rhombohedral HfMgO3 (R3c) was studied in PBE0, where its unit-cell volume (hexagonal axes) equals 341.4 Å³ and its number of atoms in the cell equals 30. Within HSE06 hybrid DFT, PbF3 (I4/mmm) is found to have a cell volume V (16 atoms) of 366.1 Å³.